Calculated properties

chromium(II) oxide (CrO) in P4_2/mmc, no. 131
functional: OFR2
remark: not the ground state
cell volume: 45.59 Å³
number of formula units Z: 2

MnBr2 in C2/m
functional: rev-vdW-DF2
cell volume (Z = 2): 157.3 Å³

VWAl in I4mm, no. 107
functional: rev-vdW-DF2
cell volume (6 atoms): 88.74 Å³

RhCd7Zn8Sn16Sb32 in P-4, no. 81
functional: r2SCAN+rVV10
cell volume: 2074 Å³
number of atoms in the cell: 64

NbMo4Co in F-43m, no. 216
functional: PET-OMat-S (machine-learned potential)
remark: not the ground state
cell volume: 395.4 Å³
number of atoms in the cell: 24

Ba2Ag2Bi2Se5S in Pm, no. 6
functional: DFT (PBEsol)
cell volume: 331.5 Å³
number of atoms in the cell: 12
volume per atom: 27.63 Å³

TaW7 in P4/mmm, no. 123
functional: MS-PBEl
cell volume: 127.6 Å³
number of atoms in the cell: 8

InGaAlN3 in P3m1
functional: PET-OMat-S (machine-learned potential)
cell volume: 153.0 Å³
number of formula units Z: 2

Li2ScO6Cl in R-3, no. 148
functional: MACE-MPA-0 (machine-learned potential)
cell volume (hexagonal axes, Z = 3): 293.6 Å³

Cu2CdGeSe2S2 in P1, no. 1
functional: hybrid DFT (HSE06)
cell volume (Z = 1): 174.3 Å³

HfPtGa in P-6m2, no. 187
functional: mBEEF
cell volume (Z = 1): 49.14 Å³
volume per atom: 16.38 Å³

Sn3Si5 in I-42m, no. 121
functional: vdW-DF-cx
cell volume: 327.4 Å³
number of atoms in the cell: 16

PtTi5O12 in P-42_1m, no. 113
functional: r2SCAN+U
cell volume: 379.4 Å³
number of atoms in the cell: 36
volume per atom: 10.54 Å³

Al2PSb in P3m1
functional: DFT (PBEsol)
cell volume (4 atoms): 98.36 Å³

Ga5AlAs6 in Pm, no. 6
functional: GFN1-xTB (tight binding)
cell volume (Z = 1): 283.9 Å³

Ni3Sn2Sb in Cmcm
functional: BEEF-vdW
cell volume: 427.7 Å³
number of formula units Z: 4

Lu3LiAl2 in P4/mmm, no. 123
functional: DFT (r2SCAN)
cell volume (6 atoms): 132.7 Å³

AlSCl in Pnma, no. 62
functional: r2SCAN+rVV10
cell volume (Z = 4): 290.8 Å³

KTcCl6 in R-3m, no. 166
functional: PET-MAD-S 1.6 (machine-learned potential)
cell volume (hexagonal axes): 621.7 Å³
number of atoms in the cell: 24

HfZrTi2O8 in Pmm2, no. 25
functional: MACE-MPA-0 (machine-learned potential)
cell volume: 158.7 Å³
number of formula units Z: 1
volume per atom: 13.23 Å³

GaSn3 in Fm-3m, no. 225
functional: CHGNet 0.3.0 (machine-learned potential)
cell volume (Z = 4): 409.5 Å³

ScGa3N4 in Pm-3m
functional: DFT (PBEsol)
cell volume: 79.67 Å³
number of atoms in the cell: 8

KAgMgTe2 in P2/m, no. 10
functional: r2SCAN+rVV10
cell volume: 309.1 Å³
number of atoms in the cell: 10
volume per atom: 30.91 Å³

CdSe in P3221
functional: DFT (r2SCAN)
cell volume (6 atoms): 151.9 Å³